Calculated properties

We ran r2SCAN on tetragonal LiYCoH5 [P4/nmm, tetragonal] and found that its magnetic moment is 0.00 μ_B/atom.
When triclinic RDP (RbH2PO4) [P1, triclinic] is calculated with rev-vdW-DF2, the magnetic moment is 0.00 μ_B/atom.